Calculations on tetragonal NbP(001) on tetragonal FePd(001), lattice match 2 with r2SCAN+rVV10 yield a shortest distance across of 2.35 Å. Calculations on hexagonal NbAu₂(101̄1) on rhombohedral B(112̄0) with r2SCAN+rVV10 yield a shortest distance across of 2.12 Å and an interface dipole of 0.50 eV. With r2SCAN+rVV10, we obtain for tetragonal FeNi(001) on hexagonal MoTe₂(0001) a shortest distance across of 2.46 Å and an interface dipole of 0.18 eV. With r2SCAN+rVV10, we obtain for Fm-3m ScB12(111) on P63/mmc Pt2Si3(0001) a shortest distance across of 2.06 Å. Calculations on hexagonal Cr₂AlC(0001) on rhombohedral Sb₂Te₃(0001) with r2SCAN+rVV10 yield a shortest distance across of 2.51 Å and an interface dipole of 0.47 eV. Calculations on CsCl-type TiTc(110) on cubic InP(110) with r2SCAN+rVV10 yield a shortest distance across of 2.37 Å and an interface dipole of 0.56 eV. Calculations on P3221 SiO2(10-10) on F-43m ZnSe(110) with r2SCAN+rVV10 yield a shortest distance across of 1.83 Å. With r2SCAN+rVV10, we obtain for Pm-3m HfIr3(110) on Cm ScAl3N4(010) [wurtzite (11-20)] a shortest distance across of 1.95 Å and an interface dipole of 1.26 eV. With r2SCAN+rVV10, we obtain for trigonal SrSb₂O₆(101̄2) on cubic In₂O₃(100) a shortest distance across of 1.94 Å. Calculations on cubic Cu₃VS₄(100) on orthorhombic CdP₂(100) with r2SCAN+rVV10 yield a shortest distance across of 2.33 Å. With r2SCAN+rVV10, we obtain for full-Heusler Co₂FeAl(100) on cubic KMgF₃(100) a shortest distance across of 2.20 Å and an interface dipole of 1.39 eV. Calculations on TiSi₂(111) (Fddd) on cubic PbTiO₃(100) with r2SCAN+rVV10 yield a shortest distance across of 1.69 Å and an interface dipole of 0.58 eV. With r2SCAN+rVV10, we obtain for Fm-3m YSe(100) on F-43m InSb(100) a shortest distance across of 2.99 Å and an interface dipole of -1.54 eV. With r2SCAN+rVV10, we obtain for GdFeO3-type SrRuO₃(010) on rhombohedral LaAlO₃(011̄2) a shortest distance across of 1.89 Å. Calculations on body-centered cubic Ta(110) on tetragonal AgInS₂(101) with r2SCAN+rVV10 yield a shortest distance across of 2.40 Å and an interface dipole of 0.0861 eV. Calculations on tetragonal TaO₂(100) on monoclinic ScAl₃N₄(010) [wurtzite (11-20)] with r2SCAN+rVV10 yield a shortest distance across of 1.76 Å. Calculations on P63/mmc Ho(10-10) on F-43m ZnS(100) with r2SCAN+rVV10 yield a shortest distance across of 2.70 Å and an interface dipole of -2.57 eV. With r2SCAN+rVV10, we obtain for 3C-Ag(110) on cubic Sc₂O₃(110) a shortest distance across of 2.40 Å and an interface dipole of 1.11 eV. Calculations on CsCl-type ErMg(110) on spinel MgSc₂S₄(110) with r2SCAN+rVV10 yield a shortest distance across of 2.49 Å and an interface dipole of -0.0670 eV. Calculations on face-centered cubic Al(100) on rhombohedral LaCuO₂(011̄2), lattice match 2 with r2SCAN+rVV10 yield a shortest distance across of 1.79 Å and an interface dipole of 1.74 eV. With r2SCAN+rVV10, we obtain for NiAs-type RhTe(101̄0) on cubic CdTe(110) a shortest distance across of 3.04 Å and an interface dipole of 0.15 eV. Calculations on 3C-Ag(110) on orthorhombic La₂TiO₅(001), lattice match 2 with r2SCAN+rVV10 yield a shortest distance across of 2.35 Å and an interface dipole of 1.78 eV. Calculations on tetragonal TaO₂(100) on rhombohedral TlBiTe₂(0001) with r2SCAN+rVV10 yield a shortest distance across of 2.76 Å and an interface dipole of 0.882 eV. With r2SCAN+rVV10, we obtain for CsCl-type HoMg(100) on body-centered cubic Ag₃PO₄(100) a shortest distance across of 1.89 Å and an interface dipole of -1.37 eV. With r2SCAN+rVV10, we obtain for face-centered cubic Pt(100) on monoclinic Y₂GeO₅(201̄) a shortest distance across of 2.01 Å and an interface dipole of 1.21 eV. Calculations on cubic Co₂MnSi(110) on cubic SiC₂N₄(110) with r2SCAN+rVV10 yield a shortest distance across of 1.93 Å and an interface dipole of 0.63 eV. With r2SCAN+rVV10, we obtain for hexagonal AuSn(101̄0) on tetragonal BaSrTi₂O₆(110) [perovskite (100)] a shortest distance across of 2.14 Å and an interface dipole of 0.181 eV. Calculations on tetragonal Mo₂N(001) on hexagonal BN(0001) with r2SCAN+rVV10 yield a shortest distance across of 2.37 Å and an interface dipole of 0.85 eV. Calculations on hexagonal Re(101̄0) on tetragonal Sr₂TiO₄(001) with r2SCAN+rVV10 yield a shortest distance across of 1.92 Å and an interface dipole of 3.40 eV. Calculations on fcc Co(100) on rhombohedral Sr₃P₂O₈(011̄5) with r2SCAN+rVV10 yield a shortest distance across of 2.09 Å and an interface dipole of 1.24 eV. Calculations on trigonal SiO₂(101̄0) on orthorhombic LaFeO₃(110) with r2SCAN+rVV10 yield a shortest distance across of 1.64 Å. Calculations on half-Heusler NbFeSb(100) on rock-salt NiO(100) with r2SCAN+rVV10 yield a shortest distance across of 1.84 Å and an interface dipole of -0.35 eV.